We ran HISS on Fe$_{6}$BGe$_{2}$ (P$\bar{6}$2m, No. 189) (remark: doubtful: the cell isn't fully relaxed) and found that its total spin moment is 16.71 μB/formula unit.